triclinic ScCrV$_2$O$_6$ (P1) / r2SCAN+U and HSE06 (remark: signs depend on the cell's orientation) / d$_{31}$ 0.3 pC/N / d$_{32}$ 0.3 pC/N / d$_{33}$ -1.4 pC/N / d$_{34}$ -0.3 pC/N / d$_{35}$ -1.8 pC/N / d$_{36}$ 0.4 pC/N
Ta$_6$Co$_7$ mu phase / r2SCAN+rVV10 / ΔH$_f$ -0.14 eV/atom